Calculated properties

We ran HSE on C1 N4 Ta3 Zr2 (space group No. 156) and found that its unit cell volume is 113.6 Å³, its number of atoms in the cell is 10 and its volume per atom is 11.36 Å³.

When Ni2 O8 Si1 Ti1 Zn2 (space group No. 44) is calculated with rigid-ion Morse (force field), the unit cell volume (28 atoms) is 280.5 Å³.